| compound | symmetry | functional | result |
|---|---|---|---|
| cubic Ba₂IrO₆Sr | Fm-3m, No. 225 | r2SCAN meta-GGA | volume of the conventional unit cell (40 atoms) 628.8 Å³ |
| tetragonal AlAs₂Ga₂N | I-4m2, No. 119 | DFT (PBE) | unit cell volume 231.2 Å³; number of formula units Z 2 |
| cubic RhTeY | F-43m, No. 216 | PET-OMAD-S (machine-learned potential) | conventional cell volume 267.7 Å³; number of atoms in the cell 12 |
| TiTaNi2Al4 | Pmm2 | DFT (PBE) | volume of the conventional unit cell 117.3 Å³; number of formula units Z 1 |
| NbTaN2 | P-3m1 | DFT (PBEsol) | cell volume (4 atoms) 42.92 Å³ |
| orthorhombic P₄TeY₅ | Immm, No. 71 | r2SCAN meta-GGA | cell volume V 482.6 Å³; number of formula units Z 2 |
| orthorhombic Ba₂BiKO₅ | Immm, No. 71 | r2SCAN meta-GGA | volume of the conventional unit cell (Z = 2) 338.8 Å³ |
| hexagonal SeO₃ (selenium(VI) oxide) | P6₃22, No. 182 | PET-OMat-S (machine-learned potential) | cell volume 78.04 Å³; number of formula units Z 2 |